Simulation summary

Crystal, Space group, Functional, Result
Zr2ZnAl2, C2/m, r²SCAN, orbital-resolved DOS at EF for Zr 4d (eV⁻¹ per Zr atom) 1.19; orbital-resolved DOS at EF for Zn 3d (eV⁻¹ per Zn atom) 0.025; orbital-resolved DOS at EF for Al 3p (eV⁻¹ per Al atom) 0.20
Ru3RhGa4, #47, r²SCAN, orbital-resolved DOS at EF for Ru 4d (eV⁻¹ per Ru atom) 1.54; orbital-resolved DOS at EF for Rh 4d (eV⁻¹ per Rh atom) 0.48; orbital-resolved DOS at EF for Ga 4s (eV⁻¹ per Ga atom) 0.016; orbital-resolved DOS at EF for Ga 4p (eV⁻¹ per Ga atom) 0.12
Sr4Sn5Si2, #10, r²SCAN, orbital-resolved DOS at EF for Sr 4d (eV⁻¹ per Sr atom) 0.42; orbital-resolved DOS at EF for Sn 5s (eV⁻¹ per Sn atom) 0.060; orbital-resolved DOS at EF for Sn 5p (eV⁻¹ per Sn atom) 0.37; orbital-resolved DOS at EF for Si 3p (eV⁻¹ per Si atom) 0.30
Y3Cu2Ga7, #166, r²SCAN, orbital-resolved DOS at EF for Y 4d (eV⁻¹ per Y atom) 0.65; orbital-resolved DOS at EF for Cu 3d (eV⁻¹ per Cu atom) 0.057; orbital-resolved DOS at EF for Ga 4s (eV⁻¹ per Ga atom) 0.023; orbital-resolved DOS at EF for Ga 4p (eV⁻¹ per Ga atom) 0.16
Y2Mo3Ge4, #14, r²SCAN, orbital-resolved DOS at EF for Y 4d (eV⁻¹ per Y atom) 0.19; orbital-resolved DOS at EF for Mo 4d (eV⁻¹ per Mo atom) 0.77; orbital-resolved DOS at EF for Ge 4s (eV⁻¹ per Ge atom) 0.007; orbital-resolved DOS at EF for Ge 4p (eV⁻¹ per Ge atom) 0.081
MgPd5Ag4, #123, r²SCAN, orbital-resolved DOS at EF for Pd 4d (eV⁻¹ per Pd atom) 0.16; orbital-resolved DOS at EF for Ag 4d (eV⁻¹ per Ag atom) 0.052
Mg16HfAl12, #160, r²SCAN, orbital-resolved DOS at EF for Hf 5d (eV⁻¹ per Hf atom) 1.13; orbital-resolved DOS at EF for Al 3p (eV⁻¹ per Al atom) 0.30
CuZn3Al12, #123, r²SCAN, orbital-resolved DOS at EF for Cu 3d (eV⁻¹ per Cu atom) 0.13; orbital-resolved DOS at EF for Zn 3d (eV⁻¹ per Zn atom) 0.019; orbital-resolved DOS at EF for Al 3p (eV⁻¹ per Al atom) 0.26